Computed values

Formula, Symmetry, System, lab value, Method, Result
trigonal AlYN2, P3m1, "+3% biaxial strain in the (0001) plane, other dimensions held", -, HSE06@PBE, calculated band gap 2.75 eV
Cs6InAs3, P21/m, -, -, r2SCAN+rVV10, formation energy -0.61 eV/atom
AlB2-type TiB2, -, -4.5% biaxial strain in the (0001) plane, -, r2SCAN, "density of states within about 0.2 eV of the Fermi level 0.109 states/eV per atom; Drude plasma energy (mean over directions) 4.155 eV; Drude plasma energy (in the basal plane) 4.162 eV; Drude plasma energy (along c) 4.139 eV; resistivity times mean free path, ρλ (mean over directions) 21.15 10⁻¹⁶ Ω m²; resistivity times mean free path, ρλ (in the basal plane) 20.77 10⁻¹⁶ Ω m²"
hexagonal TaSi2, -, -, density 9140 kg/m³ (C40), PBE, density 8.95 g/cm³; energy above competing phases -151 meV/atom; cohesive energy 6.23 eV/atom; states at Fermi level 0.36 per eV per atom
rhombohedral Li5K5Sb2, R-3m, -, -, r2SCAN, formation energy -0.44 eV/atom
tetragonal Al2PSb, P-4m2, -0.75% uniaxial strain along [001], -, WC, electron effective mass 0.20 m_e
trigonal MnCdMgTe3, P3m1, -, -, r2SCAN, volume 33.5 Å³/atom
rhombohedral SnIn3Y3Te7, R3, -, -, r2SCAN, density 5.71 g/cm³; energy above competing phases 82 meV/atom; cohesive energy 3.76 eV/atom
rhombohedral SnInAu2Li4, R3m, -, -, r2SCAN, magnetic moment 0.00 μB/atom
hexagonal Pb3ZnCa5, P63/mcm, -, -, r2SCAN, magnetic moment 0.00 μB/atom
tetragonal Al3Be5B4, I-42m, -, -, linear response in r2SCAN, electron-phonon coupling λ 0.27
trigonal OsAc3, P-3m1, -, -, PBEsol, formation energy 0.17 eV/atom
B2 NiGa, Pm-3m, -, formation enthalpy -91 kJ/mol (B2), LDA, formation energy -0.42 eV/atom
cubic Zn3V, Pm-3m, at 8 GPa, -, PBEsol, elastic constant C44 117.7 GPa; Poisson's ratio (Hill average) 0.281; longitudinal speed of sound in a polycrystal 5.982 km/s; transverse speed of sound in a polycrystal 3.302 km/s; elastic Debye temperature 470.0 K
trigonal Sn2GaNi2 (0001), P-3m1, no spin, -, r2SCAN, surface energy 0.11 J/m2
Ag, Fm-3m, -, "electron–phonon coupling constant 0.1 (point-contact (transport-like) lambda, free-electron model, point-contact spectroscopy)", PBEsol, electron-phonon coupling constant λ 0.122; electrons' mean free path at 300 K 52.50 nm